{"compound": "trigonal Pb₇Bi₄Te₁₁Se₂", "space_group": "No. 164", "method": "r2SCAN+rVV10", "remark": "without spin-orbit coupling", "calculated energy band gap [eV]": 0.6}
{"compound": "monoclinic Na₂Y₂SnS₆", "space_group": "No. 12", "method": "DFT-HSE06", "calculated energy band gap [eV]": 2.4}
{"compound": "hexagonal BaZrAs₂", "space_group": "No. 194", "system": "(101̄0)-plane biaxial strain: +0.5%", "method": "DFT-HSE06", "calculated energy band gap [eV]": 0.0}
{"compound": "tetragonal AlP (aluminium phosphide)", "space_group": "No. 136", "system": "(100)-plane biaxial strain: +1.5%", "method": "evGW@r2SCAN", "calculated energy band gap [eV]": 2.8, "expt.": "unstrained AlP (adamantine, F-43m): band gap = 2.41 eV (300 K)"}
{"compound": "orthorhombic ScMgZn₃", "space_group": "No. 63", "method": "DFT-r2SCAN", "calculated energy band gap [eV]": 0.0}
{"compound": "tetragonal Sr₂Au₂In", "space_group": "No. 127", "method": "DFT-r2SCAN", "calculated energy band gap [eV]": 0.0}
{"compound": "monoclinic C₁₈H₁₈N₂S₂", "space_group": "No. 9", "method": "r2SCAN+rVV10", "calculated energy band gap [eV]": 3.0}
{"compound": "monoclinic Na₅SrNbP₄", "space_group": "No. 9", "method": "DFT-HSE06", "calculated energy band gap [eV]": 1.9}